crystal	space group	system	theory	remark	result
RbScS2	R-3m	-	DFT-r2SCAN	-	shear modulus 32.8 GPa; Young's modulus 81.4 GPa; Poisson ratio 0.24; density 3.32 g/cm³; hydrostatic bulk modulus 52.2 GPa; universal anisotropy index 0.48
KCoO2	P4/nmm	-	r²SCAN+U	-	bulk over shear modulus 3.76; longitudinal sound speed 5.21 km/s; transverse sound speed 2.31 km/s; mean sound speed 2.61 km/s; Debye temperature 320 K; minimum lattice thermal conductivity 0.93 W/(m K)
MgZnCdBeSe4	I-4	-	DFT-r2SCAN	-	electron effective mass 0.18 electron masses
TiNb2Ga2	P4/mbm	-	DFT-r2SCAN	-	permittivity at 633 nm (ε1) 3.9; permittivity at 633 nm (ε2) 18
InGaZnO4	P2/m	Hf_{In}–V_{Zn} complex, an ordered alloy	DFT-r2SCAN	-	binding energy (positive if they attract) (Hf_In(+1) + v_Zn(-2) → Hf_In–v_Zn(-1)) 0.92 eV
Ti4Co9Al3	P4/mmm	-	DFT-r2SCAN	the magnetic order is undecided	largest atomic moment 2.17 μB; magnetisation 0.52 T; size of the spin polarisation at Fermi level 35 %; lead of parallel spins over the best other order 1 meV per magnetic atom
Sc3ZrC2Se2	P3m1	-	DFT-r2SCAN	-	states at the Fermi level 0.31 per eV per atom
BaCaRu2O8	R-3	-	DFT-HSE06	-	computed least direct gap 2.56 eV
Pr5NiPb3	P63/mcm	-	DFT-r2SCAN	-	states at the Fermi level 0.78 per eV per atom
AgCuHgSnTe4(213) surface	I-4	-	DFT-r2SCAN	-	surface energy 0.33 J/m²
K2PtAs2	Cmcm	p-type conduction	r²SCAN + SOC	The undoped crystal's own electrons and holes change the coefficient by 10 μV/K or more up to 10¹⁸ per cm³ at 300 K, up to 10²⁰ at 600 K and up to 10²⁰ at 900 K, and the second set's often at heavier doping and lower temperature too. Those values hang on the gap, and on giving electrons and holes the same relaxation time. r2SCAN usually makes a gap too narrow. HSE06 gives these bands a gap of 0.86 eV	Seebeck coefficient at 300 K (doping 1e+18 per cm³) 563 μV/K; Seebeck coefficient at 300 K (doping 1e+19 per cm³) 423 μV/K; Seebeck coefficient at 300 K (doping 1e+20 per cm³) 226 μV/K; Seebeck coefficient at 300 K (doping 1e+21 per cm³) 29 μV/K
Sc5GeSb2	Pnma	-	DFT-r2SCAN	-	net spin moment (with spin-orbit coupling) 1.39 μB per formula unit
Na4Sr3P4	Immm	-	DFT-r2SCAN	-	r2SCAN gap without the coupling 0.47 eV
C5H6O4	P-1	-	r²SCAN+rVV10 shifted to the HSE06 gap	-	refractive index at long wavelengths 1.66; electronic permittivity 2.76; refractive index at 589 nm 1.69; birefringence at long wavelengths 0.284; birefringence at 589 nm 0.324; Abbe number 31
ZrTaFe3Co	R3m	-	PBEsol+DMFT	-	largest lasting moment of a d shell in the paramagnet 0.664 μB; largest instantaneous moment of a d shell 1.913 μB; mass enhancement of the quasiparticles 1.780
RbSb2	C2/m	-	r²SCAN+rVV10 shifted to the HSE06 gap	-	refractive index at 589 nm (at 20° from a) 3.00; refractive index at 589 nm (at 36° from c) 4.01; refractive index at 589 nm (along b) 4.45